C12H8Br2CuN2O5 (space group P-1, #2) by DFT-HSE06 → largest absolute integrated magnetization in any Cu atomic sphere 0.76 Bohr magnetons
Mn2(SO3)(OH)2 (space group Pnma, #62) by DFT-HSE06 → largest absolute integrated magnetization in any Mn atomic sphere 4.26 Bohr magnetons
RbCoF4 (space group P-1) by DFT-HSE06 → largest absolute integrated magnetization in any Co atomic sphere 3.11 Bohr magnetons, largest absolute integrated magnetization in any F atomic sphere 0.20 Bohr magnetons
strontium chromium oxide (Sr3Cr2O6) (space group I4/mmm, #139) by DFT-HSE06 → largest absolute integrated magnetization in any Cr atomic sphere 2.33 Bohr magnetons
Ni(NO3)3 (space group Ima2, #46) by DFT-HSE06 → largest absolute integrated magnetization in any Ni atomic sphere 1.48 Bohr magnetons
rubidium uranium neptunium oxide (Rb4U3NpO12) (space group I4/mmm, #139) by DFT-HSE06 → largest absolute integrated magnetization in any Np atomic sphere 1.84 Bohr magnetons, largest absolute integrated magnetization in any U atomic sphere 0.90 Bohr magnetons
Ag2MnO2(PO4) (space group C2/m) by DFT-HSE06 → largest absolute integrated magnetization in any Mn atomic sphere 2.58 Bohr magnetons, largest absolute integrated magnetization in any O atomic sphere 0.43 Bohr magnetons, largest absolute integrated magnetization in any Ag atomic sphere 0.18 Bohr magnetons
cobalt ruthenium aluminum germanide (CoRuAlGe) (space group F-43m, #216) by DFT-HSE06 → largest absolute integrated magnetization in any Co atomic sphere 1.27 Bohr magnetons, largest absolute integrated magnetization in any Ru atomic sphere 0.16 Bohr magnetons